Task: estimate the r2SCAN+SOC result for cubic CaCo3B (calcium cobalt boride) (space group Pm-3m) (remark: doubtful: the run may have ended in a false, metastable or unconverged electronic or spin state; another spin order may be lower).
Answer: total spin moment 3.55 μB per formula unit

Task: estimate the DFT (r2SCAN) result for monoclinic Pd4AuB (palladium gold boride) (space group C2/c).
Answer: total spin moment 0.00 μB per formula unit

Q: What does r2SCAN+U give for monoclinic Sc2V2O7 (scandium vanadium oxide) (space group C2/m)?
A: The total magnetic moment is 2.00 μB per formula unit.

Q: What does DFT (r2SCAN) give for monoclinic Ba2TiOF6 (space group Cc)?
A: The total magnetic moment per formula unit is 0.00 μB.

Task: estimate the DFT (PBEsol) result for orthorhombic HfW2B4 (hafnium tungsten boride) (space group Immm).
Answer: net moment per formula unit 0.00 μB

Task: estimate the DFT (r2SCAN) result for hexagonal Ta-Co compound TaCo (space group P-6m2) (remark: doubtful; another spin order may be lower).
Answer: total magnetic moment 1.31 μB/formula unit

Task: estimate the DFT (PBE) result for hexagonal PbS (lead sulfide) (space group P-62m).
Answer: total spin moment per formula unit 0.00 μB

Task: estimate the DFT (r2SCAN) result for tetragonal LaCo2As2 (lanthanum cobalt arsenide) (space group I4/mmm).
Answer: M_tot 1.97 μB per formula unit

Task: estimate the DFT (r2SCAN) result for monoclinic Li-Ni-Al compound LiNi2Al8 (space group P2_1/c).
Answer: magnetic moment per formula unit 0.00 μB

Q: What does DFT (PBE) give for orthorhombic LiBaLaTe3 (lithium barium lanthanum telluride) (space group Cmcm)?
A: The magnetic moment is 0.00 μB per formula unit.

Task: estimate the DFT (PBEsol) result for orthorhombic Fe2SbO (space group Imma).
Answer: magnetic moment 0.00 μB/formula unit

Q: What does DFT (PBEsol) give for HfZrGa (space group P63/mmc)?
A: The net magnetic moment per f.u. is 0.00 μ_B.